[LDA] orthorhombic In3NiCo (C222) (remark: the magnetic order is undecided): total magnetic moment = 0.77 μB per formula unit
[r²SCAN] orthorhombic In3Mg5Tm (Amm2) (remark: 4f moments left out): total spin moment per formula unit = 0.00 μB
[r2SCAN+U] TlCoFeF6 (P-1): net moment = 0.00 μB/formula unit
[r2SCAN+rVV10] tetragonal PdFr2Cl5 (P4/mmm): magnetic moment = 0.00 μB per formula unit
[r²SCAN] Li4Mn3O6F (C2/m): net moment = 0.00 μB/formula unit
[r2SCAN+rVV10] In2SeS (P4/nmm): total magnetic moment = 0.00 μB per formula unit
[r²SCAN] rhombohedral Eu2BN2Cl (R-3m) (remark: the magnetic order is undecided): total magnetic moment = 14.00 μB per formula unit
[AM05] trigonal Ni2PbF6 (P-31m) (remark: other calculations of this phase find no net moment): total spin moment = 4.00 μB per formula unit
[r2SCAN+rVV10] K5CuSb2 (R-3m): net moment per formula unit = 0.00 μB
[r²SCAN] rhombohedral Ni4Pd2Pt (R3m) (remark: another spin order may be lower): total magnetization per formula unit = 4.28 μB
[BLYP] Fe7C3 (Pnma): total magnetic moment per formula unit = 12.31 μB
[PBEsol] cubic manganese diselenide (Pa-3) (remark: other calculations of this phase find no net moment): total magnetic moment = 1.04 μB/formula unit
[PBE] rhombohedral Cu2AgCo (R-3m) (remark: another spin order may be lower): total spin moment = 1.59 μB/formula unit
[r²SCAN] rhombohedral Sn2Nb3Ti3 (R32): total spin moment = 1.71 μB/formula unit
[r²SCAN] cubic IrTiP (F-43m): total magnetization per formula unit = 0.00 μB
[r²SCAN] hexagonal GaFeU (P-62m): magnetic moment = 0.61 μB/formula unit